compound & space group & system & method & remark & result & lab value \\
\hline
orthorhombic RhSbSe & Pca2₁ & - & r2SCAN & - & density 8.36 g/cm³; energy above competing phases -129 meV/atom; cohesive energy 4.14 eV/atom & RhSbSe (pyrite-type derivative): density 8.56 g/cm³ (298 K, ordered, X-ray density) \\
monoclinic LaAl₃Te₆ & C2/c & - & r2SCAN+rVV10 & - & density 4.95 g/cm³; cohesive energy 3.91 eV/atom & - \\
tetragonal Er₂InH₂ & I4/mmm & - & HSE06 & - & density 8.95 g/cm³; energy above competing phases -41 meV/atom & - \\
trigonal TiSn₂O₆ & P3̄1m & P-31m order with 33% unlike pairs & r2SCAN & - & density 6.188 g/cm³; mean distance to the nearest neighbour 2.019 Å; lattice constant a 5.147 Å; lattice constant c 8.921 Å & - \\
rhombohedral CuGaC₄PN₃ & R3m & - & r2SCAN & - & density 1.956 g/cm³; mean distance to the nearest neighbour 1.385 Å; lattice constant a 8.168 Å; lattice constant c 11.21 Å; mean distance from N to its nearest neighbour 1.153 Å; mean distance from P to its nearest neighbour 1.543 Å & - \\
glassy 39.9Al₂O₃-60.1HfO₂ (mol%) & - & - & r2SCAN+rVV10 & a learned potential made the glass & density 6.437 g/cm³; Young's modulus 155.419 GPa; mean coordination of the cations 5.464; mean bond length 1.966 Å; formation energy -3.453 eV/atom & - \\
orthorhombic BiVO₄ & Pnna & - & r2SCAN & elastically unstable & density 6.91 g/cm³ & BiVO4 (pucherite, Pbcn): density 6.69 g/cm³ \\
tetragonal Pb₅Sn₃ & P4/mmm & - & r2SCAN & - & density 9.694 g/cm³; mean distance to the nearest neighbour 3.433 Å; lattice constant a 3.495 Å; lattice constant c 19.52 Å; mean distance from the Pb site to its 12 nearest neighbours 3.496 Å & - \\
CaSnTe2 & C2/c & - & r2SCAN+rVV10 & - & density 5.34 g/cm³; cohesive energy 3.75 eV/atom & - \\
Li2YbGeTe4 & I-42m & - & r2SCAN+rVV10 & - & density 5.64 g/cm³; energy above competing phases 81 meV/atom; cohesive energy 3.31 eV/atom & - \\
amorphous Ga29Sn28In22Zn21 oxide & - & - & r2SCAN+rVV10 & a learned potential made the glass & density 6.14 g/cm³ & - \\
glassy 51.5Al₂O₃-33.3MgO-15.2SiO₂ (mol%) & - & - & r2SCAN+rVV10 & a learned potential made the glass & density 3.06 g/cm³ & - \\